Compound, Symmetry, Functional, Result, experiment
Ta3NbCr8, P3m1, r2SCAN, E_hull 97 meV/atom; cohesive energy per atom 4.76 eV/atom; DOS at EF 0.79 per eV per atom; γ_band 22.4 mJ/(mol K²); crystallographic density Dx 10.62 g/cm3; formation energy with SOC 0.090 eV/atom, -
Ti-Mo compound TiMo15, Cmmm, r2SCAN, E_hull 0.0 meV/atom; cohesive energy per atom 5.62 eV/atom; DOS at EF 0.48 per eV per atom; γ_band 18.2 mJ/(mol K²); crystallographic density Dx 9.88 g/cm3, -
V-Mo-Pt compound V2MoPt, P4/mmm, r2SCAN, E_hull 88 meV/atom; cohesive energy per atom 5.50 eV/atom; DOS at EF 0.88 per eV per atom; γ_band 8.32 mJ/(mol K²); crystallographic density Dx 11.28 g/cm3; formation energy with SOC -0.342 eV/atom, -
red lead (Pb3O4), -, r2SCAN, heat capacity at constant volume (50 K) 51.1 J/(mol K); heat capacity at constant volume (100 K) 86.1 J/(mol K); heat capacity at constant volume (200 K) 128.8 J/(mol K); heat capacity at constant volume (298 K) 149.1 J/(mol K); heat capacity at constant volume (600 K) 167.3 J/(mol K); heat capacity at constant volume (1000 K) 172.2 J/(mol K), heat capacity = 146.37 J/(mol K) (298 K)
KAgP2O6, P21/c, r2SCAN, vibrational contribution to the entropy at 50 K 31 J/(mol K); vibrational contribution to the entropy at 100 K 80 J/(mol K); vibrational contribution to the entropy at 200 K 160 J/(mol K); vibrational contribution to the entropy at 298 K 223 J/(mol K); vibrational contribution to the entropy at 600 K 360 J/(mol K); vibrational contribution to the entropy at 1000 K 476 J/(mol K), -
titanium niobium carbide (TiNbC), R-3m, r2SCAN, E_hull 70 meV/atom; cohesive energy per atom 6.87 eV/atom; DOS at EF 0.54 per eV per atom; γ_band 3.84 mJ/(mol K²); crystallographic density Dx 6.17 g/cm3, -
La5CoGa, C2/c, r2SCAN, E_hull 99 meV/atom; cohesive energy per atom 4.03 eV/atom; DOS at EF 0.83 per eV per atom; γ_band 13.58 mJ/(mol K²); crystallographic density Dx 6.53 g/cm3, -
Sn3Sb8, R-3m, r²SCAN+rVV10, E_hull 13 meV/atom; cohesive energy per atom 2.97 eV/atom; DOS at EF 0.20 per eV per atom; γ_band 5.1 mJ/(mol K²); crystallographic density Dx 6.77 g/cm3; formation energy with SOC 0.007 eV/atom, -